Computed values

Task: estimate the r2SCAN meta-GGA result for Fe2Ni5Ga (space group P4/mmm).
Answer: unit cell volume (8 atoms) 89.36 Å³

Q: What does r2SCAN meta-GGA give for PtV2 (space group Cmcm, No. 63)?
A: The unit cell volume is 168.8 Å³, the number of formula units Z is 4 and the volume per atom is 14.07 Å³.

Q: What does r2SCAN meta-GGA give for Cr5Si3 (space group I4/mcm)?
A: The unit cell volume (32 atoms) is 388.5 Å³.

Q: What does PET-OMAD-S (machine-learned potential) give for Cr3Si-type PtMo3?
A: The unit cell volume is 121.7 Å³ and the number of formula units Z is 2.

Q: What does DFT (PBE) give for Sn2In3CuAg2 (space group Pm, No. 6)?
A: The unit cell volume (Z = 1) is 187.6 Å³ and the volume per atom is 23.45 Å³.

Task: estimate the PBE+D3(BJ) result for WNbS4 (space group P-3m1, No. 164).
Answer: unit cell volume (Z = 2) 215.9 Å³

Q: What does DFT (PBE) give for AgLaOS (space group P3m1, No. 156)?
A: The unit cell volume (4 atoms) is 89.83 Å³ and the volume per atom is 22.46 Å³.

Task: estimate the PET-OMat-S (machine-learned potential) result for InSi3C3N (space group Pm, No. 6).
Answer: unit cell volume (8 atoms) 92.48 Å³

Q: What does MACE-MPA-0 (machine-learned potential) give for TiIrRhGa (space group F-43m)?
A: The unit cell volume (Z = 4) is 229.7 Å³ and the volume per atom is 14.36 Å³.

Q: What does HSE06 hybrid DFT give for Ga5SbP4 (space group Imm2, No. 44)?
A: The unit cell volume is 437.6 Å³ and the number of formula units Z is 2.

Q: What does EAM (force field) give for Ta8Co3Ni (space group P422)?
A: The unit cell volume is 187.9 Å³, the number of formula units Z is 1 and the volume per atom is 15.66 Å³.

Q: What does MACE-MPA-0 (machine-learned potential) give for InGa3P3Sb (space group Amm2, No. 38)?
A: The unit cell volume is 389.2 Å³ and the number of formula units Z is 2.

Task: estimate the r2SCAN meta-GGA result for GaCoCr2 (space group Immm, No. 71).
Answer: unit cell volume 100.6 Å³ and number of atoms in the cell 8

Task: estimate the r²SCAN+D4 result for NH3Se2Br2 (space group P-1, No. 2).
Answer: unit cell volume (Z = 2) 293.0 Å³ and volume per atom 18.31 Å³

Task: estimate the MACE-MPA-0 (machine-learned potential) result for In4LaCa (space group F-43m, No. 216).
Answer: unit cell volume (24 atoms) 664.3 Å³

Q: What does r2SCAN meta-GGA give for Gd2CN3Cl (space group Cmmm, No. 65)?
A: The unit cell volume is 451.4 Å³ and the number of atoms in the cell is 28.

Task: estimate the r2SCAN meta-GGA result for V5Si3N (space group P6_3/mcm, No. 193).
Answer: unit cell volume 212.4 Å³, number of formula units Z 2 and volume per atom 11.80 Å³

Task: estimate the r²SCAN+D3(BJ)-ATM result for BiAlTe3 (space group P21/m).
Answer: unit cell volume (10 atoms) 369.6 Å³

Task: estimate the PET-OMat-S (machine-learned potential) result for LaYAg2 (space group P4/mmm).
Answer: unit cell volume (4 atoms) 104.5 Å³

Q: What does vdW-DF-C09 give for ScBa2O3F (space group P4/nmm, No. 129)?
A: The unit cell volume (14 atoms) is 230.6 Å³.

Q: What does PBE+D3(BJ) give for CaRb2H2Cl2 (space group P4/mmm, No. 123)?
A: The unit cell volume is 194.5 Å³, the number of atoms in the cell is 7 and the volume per atom is 27.78 Å³.

Q: What does PET-OMat-S (machine-learned potential) give for IrCu7 (space group P4/mmm)?
A: The unit cell volume is 97.74 Å³ and the number of formula units Z is 1.

Task: estimate the SCAN0 result for CdZn3O4 (space group P-4m2).
Answer: unit cell volume 101.4 Å³ and number of formula units Z 1

Task: estimate the DFT-LDA result for In2Ni4Zr2CdAl (space group Amm2, No. 38).
Answer: unit cell volume 314.3 Å³ and number of formula units Z 2

Task: estimate the rev-vdW-DF2 result for Ga2GeSe (space group I-42d).
Answer: unit cell volume (Z = 4) 391.0 Å³

Q: What does r2SCAN meta-GGA give for NiW2C3 (space group R3m, No. 160)?
A: The unit cell volume (hexagonal axes, Z = 3) is 174.6 Å³.

Q: What does DFT (PBEsol) give for Y8C4Bi (space group C2/m, No. 12)?
A: The unit cell volume (26 atoms) is 555.3 Å³.

Task: estimate the DFT (PBEsol) result for Cu3Ag2Ru (space group P3m1, No. 156).
Answer: unit cell volume 81.72 Å³ and number of formula units Z 1

Q: What does r²SCAN+rVV10 give for NiNb11 (space group Immm, No. 71)?
A: The unit cell volume is 413.7 Å³ and the number of atoms in the cell is 24.

Task: estimate the DFT-LDA result for hexagonal close-packed Rh.
Answer: unit cell volume 26.66 Å³, number of atoms in the cell 2 and volume per atom 13.33 Å³

Q: What does r2SCAN meta-GGA give for Ni4Sr3Ge4 (space group Immm, No. 71)?
A: The unit cell volume (22 atoms) is 434.7 Å³.

Task: estimate the DFT (PBEsol) result for AgPbIrH6 (space group P3m1).
Answer: unit cell volume 99.31 Å³, number of atoms in the cell 9 and volume per atom 11.04 Å³